DFT results

According to r²SCAN, rhombohedral rubidium europium oxide (RbEuO2) [R-3m] has an in-plane (ab) electron effective mass of 6.8 m_e and a me* along c of 22 m_e.
According to vdW-DF-cx, tetragonal intermetallic Ni5Au2Sn [I4/mmm] has a calculated bandgap of 0.00 eV.
At the r²SCAN level, tetragonal ordered Cd0.5Zn0.5S [P-4m2] (remark: signs depend on the cell's orientation) shows a linear electro-optic coefficient r51 of 2.69 pm/V and a linear electro-optic coefficient r13 of 2.33 pm/V.
At the PBEsol level, cubic intermetallic TaVW2 [Fm-3m] shows a volume of 15.4 A^3/atom.